In₃Hf₄Ta₃O₂₀ (space group P1̄) | r²SCANh | cell volume 725.4 Å³ | number of formula units Z 2
NbW4S10 (space group Cm) | rVV10 | unit cell volume (Z = 2) 562.0 Å³
TaNbWRu (space group P4mm) | r2SCAN meta-GGA | unit cell volume 65.19 Å³ | number of formula units Z 1
calcium titanium trioxide (CaTiO₃) (space group R3̄) | r²SCAN+U | unit-cell volume (hexagonal axes, Z = 6) 363.9 Å³ | volume per atom 12.13 Å³
Be2BiBr (space group P3m1) | DFT-LDA | volume of the unit cell 87.64 Å³ | number of formula units Z 1 | volume per atom 21.91 Å³
Cd4Zn2SeS3Te2 (space group C2) | Stillinger-Weber (force field) | unit cell volume (Z = 2) 629.3 Å³
Ti₃Zn₂Ga (space group Cmmm) | SOGGA | volume of the unit cell 177.6 Å³ | number of formula units Z 2
HfTaWMo (space group Cmm2) | DFT-LDA | volume of the unit cell 133.1 Å³ | number of formula units Z 2 | volume per atom 16.64 Å³
SbP3S2Se4 (space group Cm) | r²SCAN+D3(BJ) | cell volume (Z = 2) 465.0 Å³ | volume per atom 23.25 Å³
SrZn₂ (space group P4/nmm) | r2SCAN meta-GGA | cell volume 148.0 Å³ | number of formula units Z 2 | volume per atom 24.67 Å³
Pt2Si (space group I4/mmm) | r²SCAN+D3(BJ)-ATM | volume of the conventional unit cell 92.03 Å³ | number of formula units Z 2
Pd₂CuIn (space group P4/mmm) | OFR2 | conventional cell volume 60.03 Å³ | number of atoms in the cell 4 | volume per atom 15.01 Å³
Co4Pt3Mn2 (space group C2/m) | DFT (PBEsol) | cell volume (18 atoms) 226.0 Å³ | volume per atom 12.56 Å³
delta-BIBO | HSE06 hybrid DFT | unit cell volume 352.4 Å³ | number of atoms in the cell 40
iron monoxide (FeO) (space group P4₂/mmc) | DFT (PBE) (remark: not the ground state) | unit cell volume (Z = 2) 40.96 Å³
europium diselenide (EuSe₂) (space group I4/mcm) | PBE0 | unit cell volume (12 atoms) 324.0 Å³
NbTi₃C₄ (space group Cmmm) | DFT (PBEsol) | unit cell volume (16 atoms) 163.1 Å³
La₃V₂N₆ (space group I4/mmm) | r2SCAN meta-GGA | volume of the unit cell (Z = 2) 304.3 Å³ | volume per atom 13.83 Å³
sodium aluminum hexafluoride (Na₃AlF₆) (space group I4/mmm) | r2SCAN meta-GGA | unit-cell volume 281.8 Å³ | number of formula units Z 2
ordered Cd₀.₅Zn₀.₅Te (space group P3m1) | rev-vdW-DF2 | conventional cell volume 131.3 Å³ | number of atoms in the cell 4
MnFe₄ (space group Fmmm) | SevenNet-0 (machine-learned potential) | unit cell volume 226.3 Å³ | number of atoms in the cell 20
VMo₂SiC₄ (space group P3m1) | r2SCAN meta-GGA | volume of the conventional unit cell (8 atoms) 94.78 Å³
BiSbRuFeO₆ (space group R3) | DFT (PBEsol) | volume of the unit cell (hexagonal axes, Z = 3) 360.7 Å³ | volume per atom 12.02 Å³
Sc₂Te (space group Immm) | r2SCAN meta-GGA | unit cell volume (Z = 4) 290.0 Å³